Calculated properties

Compound & Symmetry & Case & Method & Remark & Result & lab value \\
\hline
lithium hexafluorozirconate & P-31m & - & B1WC & - & computed Eg 8.81 eV & - \\
TiMo2Ga9 & Fmmm & - & HSE06 & - & computed Eg 0.00 eV & - \\
wurtzite zinc oxide & - & - & HSEsol & - & cell parameter a 3.215 Å; c lattice constant 5.167 Å & a = 3.25, c = 5.206 Å (wurtzite, powder, biosynthesised at pH 12, crystallite size about 15 nm, X-ray diffraction) \\
ordered Sr0.5Ca1.5Ni & C2/m & - & r2SCAN+rVV10 & - & C46 -4.7 GPa & - \\
InZr4Te8 & R-3m & - & r2SCAN+rVV10 & - & average volume per atom 32.6 Å³/atom & - \\
KCdN3O6 & R3 & - & PBEsol & - & ΔHf -0.74 eV per atom & - \\
Ag2HgSnTe3S & Cm & F substitutional on Te (F_Te), Wyckoff position 2a at (0.64, 0, 0.19), chemical potentials most favourable to the defect & r2SCAN+rVV10 with HSE06 band edges & - & defect formation energy E^f for a mid-gap Fermi level 1.20 eV & - \\
ZrNb10N & P4/nmm & (001)-oriented surface & r²SCAN & - & electron work function 2.95 eV & - \\
film of cubic GaAs(110) on cubic AlAs(110) & - & - & r2SCAN+rVV10 & this method missed its lab check & conduction band offset (GaAs relative to AlAs) -0.19 eV & the interface of GaAs with AlAs: conduction band offset 0.29 eV (AlAs's edge is the higher, 300 K) \\
La2PtCuAs2O2 & P-4m2 & - & r²SCAN & - & 3d-projected electron count per Cu site in the occupied bands 9.7; copper 3d band centre (filled states only, Fermi level at zero) -3.21 eV; 4s-projected electron count per As site in the occupied bands 1.7; arsenic 4s band centre (filled states only, Fermi level at zero) -11.60 eV; 4p-projected electron count per As site in the occupied bands 3.7; arsenic 4p band centre (filled states only, Fermi level at zero) -3.68 eV & - \\
La5NiIn2 & Pbam & - & r²SCAN & - & electric field gradient Vzz at Ni 12.7 ×10²¹ V/m²; (Vxx − Vyy)/Vzz at the Ni site 0.04; magnitude of the Ni quadrupole coupling constant 49.7 MHz; highest-frequency Ni NQR line 24.8 MHz; electric field gradient Vzz at In 6.02 ×10²¹ V/m²; (Vxx − Vyy)/Vzz at the In site 0.35 & - \\
Zr6TiIn & P4/mmm & - & r²SCAN & - & magnitude of the In quadrupole coupling constant 79.3 MHz; highest-frequency In NQR line 13.2 MHz & - \\
alpha-silicon nitride & P31c & Nb substitutional on Si (Nb_Si), Wyckoff position 6c at (0.08, 0.51, 0) & r2SCAN with HSE06 band edges & - & no. of unpaired electrons for defect charge +1 0.00; no. of unpaired electrons for defect charge 0 1; no. of unpaired electrons for defect charge -1 2; no. of unpaired electrons for defect charge -3 0.00 & - \\
V2GeC MAX phase & - & - & RPBE & - & effective isotropic shear modulus μ 97.8 GPa; isotropic Young's modulus 247 GPa; orientation-averaged Poisson's ratio 0.261; elastic stiffness c11 282 GPa; elastic stiffness c12 111 GPa; elastic stiffness c13 123 GPa & - \\
AlTaO4 & C2/m & N on O's site, site 4i at 0.36 0 0.3 & r2SCAN with HSE06 band edges & further charges may be stable & (0/-1) CTL above the VBM 2.41 eV; (0/-1) CTL below the CBM 3.33 eV & - \\
HfBi2 & Fmmm & - & r2SCAN+rVV10 & - & average volume per atom 28.1 Å³/atom & - \\
Ba2CeSnO6 & Fm-3m & - & HSE06+BSE & doubtful & binding energy Eb of the lowest-energy direct exciton 1.080 eV; first bright exciton energy EX 3.803 eV; refractive index n at 589 nm with electron-hole interaction 2.067 & - \\
HfAlSe & P4/nmm & - & HSE06 & - & average volume per atom 19.2 Å³/atom & - \\
Zr2Ni21B6 & Fm-3m & - & r²SCAN & - & 1D u_rms(Zr) at 298 K 0.066 Å; 1D u_rms(Ni) at 298 K 0.067 Å; 1D u_rms(B) at 298 K 0.074 Å & - \\
VB4 & Pnnm & - & r²SCAN & - & ΔHf -0.32 eV per atom & - \\
BaCu2MnCl8 & C2/m & - & r2SCAN+U+rVV10 & - & energy above the ground-state hull 94 meV atom⁻¹; D_calc 3.28 g/cc & - \\
NdSBr & P21/c & - & r2SCAN+rVV10 & - & shear modulus μ 21.6 GPa; E 55.8 GPa; Poisson's ratio 0.29; D_calc 5.06 g/cc; bulk modulus 42.9 GPa; universal anisotropy index A^U 1.1 & density 5.1 g/cm³ (monoclinic, X-ray density) \\
pentacopper silicide & P-62m & - & r²SCAN & - & bulk modulus K 167 GPa & - \\
RaMg2Se3 & Immm & - & r2SCAN+rVV10 & - & computed direct band gap with SOC 2.59 eV & - \\
Ti3C2N & Immm & (010)-oriented surface, top layer Ti3C2N, then Ti3C2N & r²SCAN & - & surface energy per unit area 1.60 J/m² & - \\
La2O3 & - & Al migration by the interstitial mechanism, hexagonal, charge +1 & CCSD(T) embedded in RPA+ & The lowest form's or the saddle's largest moves, in the smaller cell and then in HSE06, add up to over 0.8 Å, so HSE06's value is less sure; this method missed its lab check & migration barrier in the (0 0 1) plane 1.16 eV & - \\
bobjonesite (VO(SO4)·3H2O) & - & - & r2SCAN+U+rVV10 & - & 3d-projected electron count per V site in the occupied bands 3.0; normalized first moment of the occupied V 3d projected density of states about the VBM -2.89 eV; 1s-projected electron count per H site in the occupied bands 0.4; normalized first moment of the occupied H 1s projected density of states about the VBM -8.22 eV; 3p-projected electron count per S site in the occupied bands 1.2; normalized first moment of the occupied S 3p projected density of states about the VBM -7.44 eV & - \\
rhombohedral barium titanate & - & uniaxial strain ∥ [1-100]: -2.4% & r²SCAN & - & min. optical phonon freq. at Γ (imag. as negative) 160.7 cm⁻¹ & - \\
C8H5Mn2NO8 & P-1 & - & r2SCAN+rVV10 & - & B/G 2.41; longitudinal wave speed cL 4.70 km/s; transverse speed of sound 2.43 km/s; mean acoustic wave velocity 2.72 km/s; Debye temperature 376 K; glass limit of κ_lat 1.1 W/m·K & - \\
FrCoVF6 & C2/m & - & HSE06 & - & highest Co on-site moment magnitude within atom-centered spheres 2.64 Bohr magnetons; highest V on-site moment magnitude within atom-centered spheres 1.53 Bohr magnetons & - \\
ErSF & P4/nmm & (001) surface, ending in S over Er, from the bulk band edges & r²SCAN & 4f levels left out & surface ionisation energy 6.93 eV & - \\
indium & P4132 & - & r²SCAN & - & 5s-projected electron count per In site in the occupied bands 1.3; indium 5s band centre (filled states only, Fermi level at zero) -4.53 eV; 5p-projected electron count per In site in the occupied bands 1.7; indium 5p band centre (filled states only, Fermi level at zero) -3.58 eV & - \\